Calculated properties

crystal  symmetry  case  functional  remark  result
CsVMo2O8  -  (10-10) film, about 15 Å thick, with W for the outermost Mo  PBEsol  -  average distance from each atom to its closest neighbor 1.850 angstrom; thickness t measured between outermost atomic centres 12.76 angstrom; first-neighbor distance from a substitutional site to the film's host atoms 1.725 angstrom
calcium ferrite-type NaTi2O4  -  -  PBEsol  -  net magnetic moment μ 0.1 μ_B/atom
Ni2AuIn2  P3m1  -  LDA  -  V/N 16 Å3/atom
AuCoS2  R-3m  -  TASK  -  harmonic mean of the directional hole effective masses 0.855 m_e
Zr2TiAu  P4/mmm  -  PBEsol  -  calculated Eg 0.0 eV
Sb(01-12)/ML HfSe2  -  -  r²SCAN+rVV10 with HSE06 band edges  this method failed a lab check: a barrier's change between two contacts, against spectra  Schottky barrier height for electrons 0.208 eV; Schottky barrier height for holes 0.928 eV
V3Mo2Pd  P4/mmm  -  PBEsol+DMFT  -  largest local d moment surviving at long times in the paramagnet 0.422 Bohr magnetons; highest instantaneous on-site magnetic moment of the d electrons 1.929 Bohr magnetons; quasi-particle mass in units of the bare band mass 1.322
Ca7B2  P4/mmm  -  r2SCAN  -  mass per unit volume 1.62 g cm⁻³; energy relative to the most stable decomposition products 28 meV/atom; crystal binding energy relative to isolated atoms 3.10 eV per atom; density of states at the Fermi energy 0.93 per eV per atom